Calculated properties

rhombohedral HgIn$_{4}$As$_{4}$Se (R3m), Mn substituting for In, 3a site at (0, 0, 0.6) / r²SCAN+rVV10 with HSE06 band edges / transition level above valence band (0/-1) 0.09 eV / transition level below conduction band (0/-1) 0.22 eV
monoclinic potassium thallium uranium sulfide KTl$_{3}$U$_{2}$S$_{6}$ (C2/m) / r²SCAN+rVV10 / electron density of states mass 8.7 m_e / effective density of conduction states at 300 K 6.4e+20 per cm³ / distance to the next conduction band of its spin 0.04 eV / hole mass 2.8 m_e / hole density of states mass 3.6 m_e / effective density of valence states at 300 K 1.7e+20 per cm³
cubic BaVO$_{3}$ / DFT (r2SCAN) / energy of formation -2.96 eV per atom
rhombohedral PtNiGe$_{2}$Si$_{2}$ (R-3m) / DFT (r2SCAN) (remark: without LO-TO splitting) / top optical phonon 299 cm⁻¹
ThCr2Si2-type SrPd$_{2}$Sb$_{2}$ / DFT (r2SCAN) / volume 23.8 Å³ per atom
Cu2HfIn (P63/mmc) / DFT (r2SCAN) / nearest neighbours (Cu–Cu) 2.44 Å / nearest neighbours (Cu–In) 2.63 Å / nearest neighbours (Cu–Hf) 2.77 Å
tetragonal lanthanum cobalt nickel boride LaCoNiB$_{2}$ (I-4m2) / SevenNet-0 (machine-learned potential) / bulk modulus 137 GPa
orthorhombic VPdPt intermetallic (Imm2) / DFT (r2SCAN) / largest spin moment within a sphere 1.31 μB
C15 TaV$_{2}$ / DFT (r2SCAN) / plasma energy 3.2 eV / root mean square Fermi speed 0.16 ×10⁶ m/s / states of both spins at Fermi level 2.23 per eV per atom / electron phonon coupling lambda 1.09 / transport electron phonon coupling 1.30 / phonon energy below which half of the transport coupling lies 24 meV
monoclinic GeCl$_{3}$F$_{3}$Si (C2/m), P = 3 GPa / rVV10 / theoretical smallest direct gap 4.240 eV
LaPdZnGe2 (I-4m2) / hybrid DFT (HSE06) / bulk modulus 99 GPa
I4/mcm CoSn$_{2}$(110)/R3m InSe(0001) / r²SCAN+rVV10 / shortest distance across 3.38 Å / interface dipole 0.00 eV
orthorhombic hafnium molybdenum nitride Hf$_{3}$MoN$_{6}$ (Pnma) / DFT (r2SCAN) / energy of formation -1.37 eV per atom
orthorhombic In(SH)Se (Cmc2$_{1}$) / r²SCAN+rVV10 shifted to the HSE06 gap / theoretical onset above band gap 0.29 eV / onset of direct absorption at 10 per μm 3.22 eV / direct absorption at 589 nm 0.00 per μm / efficiency of an ideal solar cell 0.5 μm thick by direct absorption 12.6 %
cubic Cu$_{3}$IrIn$_{8}$ intermetallic (Pm-3m) / r²SCAN+SOC / volume 21.0 Å³ per atom
monoclinic V$_{10}$Co intermetallic (C2/m) / DFT (r2SCAN) / density 6.65 g/cm³
tetragonal Hg$_{2}$GeSiP$_{4}$ (I-4) / hybrid DFT (HSE06) / theoretical smallest direct gap 1.495 eV
MnNi5 (Amm2) / r²SCAN with spin–orbit coupling / spin magnetisation 1.24 T
La5B4N9 (Pbcm), holes / hybrid DFT (HSE06) / highest power factor over relaxation time (300 K) 4.8 ×10¹⁰ W/(m K² s) / highest power factor over relaxation time (600 K) 8.4 ×10¹⁰ W/(m K² s) / highest power factor over relaxation time (900 K) 9.4 ×10¹⁰ W/(m K² s)
triclinic TeSeF (P-1) / r²SCAN+rVV10 (remark: metallic, and in good metals electrons carry most of the heat) / bulk over shear modulus 1.75 / longitudinal sound speed 2.85 km/s / transverse sound speed 1.62 km/s / mean sound speed 1.80 km/s / Debye temperature 191 K / minimum lattice thermal conductivity 0.43 W/(m K)
RhPd14Cu (Amm2) / DFT (r2SCAN) / energy of formation 0.02 eV per atom
tetragonal Cs$_{3}$Re$_{2}$NCl$_{10}$ (I4/mmm) / r²SCAN+rVV10 / energy above hull 14 meV/atom / cohesive energy 3.78 eV/atom / density 4.01 g/cm³ / formation energy with spin-orbit coupling -1.508 eV/atom
monoclinic cesium chromium selenide Cs$_{2}$Cr$_{3}$Se$_{4}$ (Cm) / DFT (r2SCAN) / gain of a non-collinear order over the lowest collinear one 0.0 meV per magnetic atom / gain of a non-collinear order with the crystal held 0.0 meV per magnetic atom / gain of a non-coplanar order over the lowest flat or collinear one 0.0 meV per magnetic atom / gain of the lowest order found, collinear or not, over the try's own 0.0 meV per magnetic atom / net moment per magnetic atom with spins free to turn 0.00 μB / magnetisation with spins free to turn 0.00 T
Cs3K3MnBr8 (R-3m) / hybrid DFT (HSE06) / theoretical band gap 4.47 eV
La3CuSnSe7 (P6_3), Co_Sn / r²SCAN+rVV10 with HSE06 band edges / zero phonon line (electron capture at charge -1) 1.26 eV / relaxation energy (electron capture at charge -1) 0.28 eV / mean phonon energy (electron capture at charge -1) 19 meV / lower bound on the Huang Rhys factor (electron capture at charge -1) 14.5 / classical barrier to nonradiative capture (electron capture at charge -1) 0.88 eV / emission peak if radiative (electron capture at charge -1) 0.98 eV
rhombohedral Co$_{3}$Al$_{4}$ intermetallic (R-3m) / DFT (r2SCAN) / elastic constant (C11) 293 GPa / elastic constant (C12) 84.0 GPa / elastic constant (C13) 57.1 GPa / elastic constant (C33) 245 GPa / elastic constant (C44) 79.0 GPa / elastic constant (C14) -4.7 GPa
monoclinic Rb$_{3}$VO$_{3}$Se (P2$_{1}$/m) / DFT (r2SCAN) / mean electron mass 5.40 electron masses
orthorhombic Y$_{3}$MgIr$_{3}$Zn$_{2}$ intermetallic (Amm2) / DFT (r2SCAN) / quadrupole coupling size (Zn) 6.53 MHz / highest NQR line (Zn) 1.76 MHz
tetragonal cesium potassium tantalum telluride Cs$_{2}$KTaTe$_{4}$ (I-42m) / r²SCAN+rVV10 / electrons per atom (filled shells, Te 5s) 1.8 / band centre from the valence band top (filled shells, Te 5s) -9.92 eV / electrons per atom (filled shells, Te 5p) 4.8 / band centre from the valence band top (filled shells, Te 5p) -1.26 eV
tetragonal barium copper germanide BaCu$_{9}$Ge$_{4}$ (I4/mcm) / DFT (r2SCAN) / electrons per atom (filled shells, Ge 4p) 3.4 / band centre from the Fermi level (filled shells, Ge 4p) -3.77 eV
monoclinic rubidium actinium plutonium telluride Rb$_{3}$Ac$_{2}$PuTe$_{6}$ (C2/m) / r²SCAN+rVV10 / site moments (Pu) 4.99 μB
Pnma LaFeO$_{3}$(100) contacted by Fm-3m Ca(110) / r²SCAN+rVV10 with HSE06 band edges (remark: this method failed a lab check: a barrier's change between two metals on one substrate) / electron barrier 0.893 eV / hole barrier 2.77 eV